{"compound": "MnFeSi8", "space_group": "Cmmm, orthorhombic", "method": "r²SCAN", "remark": "doubtful", "conventional cell volume [Å³]": 287.6, "number of formula units Z": 2}
{"compound": "GdTaB3", "space_group": "P21/m", "method": "GGA-PBE", "volume of the conventional unit cell [Å³]": 124.8, "number of formula units Z": 2, "volume per atom [Å³]": 12.48}
{"compound": "Ca2SnO4", "space_group": "Pnma, orthorhombic", "method": "rigid-ion Morse (force field)", "unit cell volume (28 atoms) [Å³]": 429.8}
{"compound": "LaBiO3", "space_group": "R-3, rhombohedral", "method": "r²SCAN", "cell volume V (hexagonal axes, 30 atoms) [Å³]": 516.1}
{"compound": "Mg2RuIrZn2", "space_group": "Pm, monoclinic", "method": "GGA-PBEsol", "volume of the unit cell (6 atoms) [Å³]": 87.15}
{"compound": "body-centered cubic Rb", "method": "GGA-PBEsol", "conventional cell volume [Å³]": 172.4, "number of atoms in the cell": 2, "volume per atom [Å³]": 86.19}
{"compound": "YCuTeSe", "space_group": "Pnma, orthorhombic", "method": "r²SCAN", "conventional cell volume [Å³]": 415.4, "number of formula units Z": 4}
{"compound": "DyAl3(BO3)4", "space_group": "R32", "method": "r²SCAN", "volume of the unit cell (hexagonal axes) [Å³]": 538.8, "number of formula units Z": 3}
{"compound": "Hg2Be2S3Te", "space_group": "P4mm", "method": "GGA-PBEsol", "unit-cell volume (8 atoms) [Å³]": 156.6, "volume per atom [Å³]": 19.57}
{"compound": "CsRbSn2O3", "space_group": "R-3m, rhombohedral", "method": "GGA-PBEsol", "cell volume (hexagonal axes, Z = 3) [Å³]": 512.2}
{"compound": "KCN", "space_group": "I4mm, tetragonal", "method": "r2SCAN+rVV10", "unit cell volume (6 atoms) [Å³]": 129.4}
{"compound": "LiZnMn2S4", "space_group": "I-4, tetragonal", "method": "r²SCAN", "volume of the conventional unit cell [Å³]": 326.6, "number of atoms in the cell": 16}